First-principles data

RhIrPt (I4mm)
functional: r²SCAN
calculated Eg^SOC: 0.00 eV

Pd13Au3 (Amm2)
functional: r²SCAN
calculated Eg^SOC: 0.00 eV

K2Tl2Te2S (C2/m)
functional: HSE06
calculated Eg^SOC: 0.00 eV

Hf3CoPd2Zn3 (P-62m)
functional: r²SCAN
calculated Eg^SOC: 0.00 eV

YIn7O12 (R3)
functional: HSE06
calculated Eg^SOC: 3.10 eV

Ca2Pd4ZnSb3 (P-4m2)
functional: r²SCAN
calculated Eg^SOC: 0.00 eV

La4BiPTe2 (P2/m)
functional: r2SCAN+rVV10
calculated Eg^SOC: 0.00 eV

NaSr2OsO6 (P2_1/c)
functional: r²SCAN
calculated Eg^SOC: 0.00 eV

Hf5Re24 (I-43m)
functional: r²SCAN
calculated Eg^SOC: 0.00 eV
experimental value: band gap = 0 eV (α-Mn type (χ phase), a metal, no gap)

La2SnAs (Cmcm)
functional: r2SCAN+rVV10
calculated Eg^SOC: 0.00 eV

Ti5WZn4 (P4/mmm)
functional: r²SCAN
calculated Eg^SOC: 0.00 eV

Ta1.25Nb0.75O5 (C2/c), random alloy
functional: HSE06
calculated Eg^SOC: 4.36 eV
calculated smallest direct band-gap energy Eg,dir: 4.57 eV
calculated bowing parameter b of the energy gap: 0.76 eV